Simulation summary

Formula & Symmetry & Theory & Result \\
\hline
Mg$_{2}$BaSi$_{2}$ & P2$_{1}$/m, monoclinic & r2SCAN & cell volume V 242.0 Å³; number of formula units Z 2; volume per atom 24.20 Å³ \\
Mg & P2/m, monoclinic & r2SCAN+rVV10 & cell volume V 1571 Å³; number of atoms in the cell 64; volume per atom 24.54 Å³ \\
GeS & F$\bar{4}$3m, cubic & PBE & cell volume V (Z = 4) 226.5 Å³ \\
Ca$_{3}$SiS & Pm$\bar{3}$m, cubic & AM05 & cell volume V (5 atoms) 138.5 Å³ \\
Al$_{2}$GaIn$_{2}$Sb$_{5}$ & Imm2, orthorhombic & PBEsol & cell volume V 622.2 Å³; number of formula units Z 2 \\
SiTe & Cm, monoclinic & r2SCAN+rVV10 & cell volume V 245.9 Å³; number of atoms in the cell 8 \\
CH3NH3F & R3m & r2SCAN+rVV10 & cell volume V (hexagonal axes, 27 atoms) 219.2 Å³ \\
FeCuBr$_{2}$I$_{2}$ & P1, triclinic & MACE-MPA-0 (machine-learned potential) & cell volume V 222.4 Å³; number of atoms in the cell 6; volume per atom 37.06 Å³ \\
double perovskite TaSmSr$_{2}$O$_{6}$ & - & r2SCAN & cell volume V (20 atoms) 290.6 Å³ \\
ordered Sn$_{0.625}$Si$_{0.125}$Ge$_{0.25}$ & Cm, monoclinic & HSE06 & cell volume V (16 atoms) 477.5 Å³ \\
Nb$_{6}$SiAs & Pm$\bar{3}$, cubic & MACE-MPA-0 (machine-learned potential) & cell volume V 136.1 Å³; number of formula units Z 1 \\
AgCu6In5 & P3m1 & PBEsol & cell volume V 207.1 Å³; number of atoms in the cell 12 \\